First-principles data

## ZrNi5 in P6/mmm
DFT (r2SCAN) results
density: 8.52 g/cm³
energy above competing phases: 30 meV/atom
cohesive energy: 5.10 eV/atom
states at Fermi level: 0.80 per eV per atom